First-principles data

Calculations on a C interstitial defect in amorphous SrTiO3 (mean over sites) with r2SCAN (remark: the same calculation in HSE06 failed its lab check; a learned potential made the glass) yield a transition level above valence band (-2/-3) of 3.72 eV, a transition level above valence band (-3/-4) of 3.48 eV, a transition level above valence band (+4/+2) of 1.93 eV, a transition level above valence band (+2/0) of 2.74 eV, a transition level above valence band (+1/-1) of 2.74 eV and a transition level above valence band (0/-2) of 3.02 eV. With r²SCAN with HSE06 band edges, we obtain for F-site S in rutile MgF2 [P4_2/mnm, #136] (remark: further charges may be stable) a transition level above valence band (+3/+1) of 2.46 eV, a transition level below conduction band (+3/+1) of 7.01 eV, a transition level above valence band (+1/0) of 3.12 eV, a transition level below conduction band (+1/0) of 6.35 eV, a transition level above valence band (0/-1) of 5.68 eV and a transition level below conduction band (0/-1) of 3.80 eV. With DD-RSH-CAM, we obtain for an O self-interstitial in rh-In2O3 a transition level above valence band (+2/+1) of 0.79 eV, a transition level below conduction band (+2/+1) of 2.91 eV, a transition level above valence band (+1/0) of 1.67 eV and a transition level below conduction band (+1/0) of 2.03 eV. Calculations on a pair made of a vacancy on the Ga sublattice and In-site Si in CuAu-type In0.5Ga0.5As (an ordered alloy) with HSE06 (remark: Si_In–v_Ga can rearrange into a lower defect) yield a transition level above valence band (-1/-2) of 0.37 eV and a transition level below conduction band (-1/-2) of 0.26 eV. With HSE06, we obtain for a vacancy on the O sublattice in Pb2SmAl3O8 [Pn-3m, #224] (site 8e at 0.14 0.14 0.14) (remark: The perfect crystal gains by a distortion that a defect or a carrier set off in another calculation, so it is probably unstable at 0 K, and these numbers are for the undistorted form; 4f levels left out) a transition level above valence band (+2/+1) of 1.95 eV, a transition level below conduction band (+2/+1) of 2.12 eV, a transition level above valence band (+1/0) of 2.38 eV, a transition level below conduction band (+1/0) of 1.69 eV, a transition level above valence band (0/-1) of 3.91 eV and a transition level below conduction band (0/-1) of 0.16 eV. Calculations on an O self-interstitial in Ca2MgO3 [P-3m1, #164] with HSE06 yield a transition level above valence band (+1/0) of 0.66 eV, a transition level below conduction band (+1/0) of 5.08 eV, a transition level above valence band (0/-2) of 3.61 eV and a transition level below conduction band (0/-2) of 2.12 eV.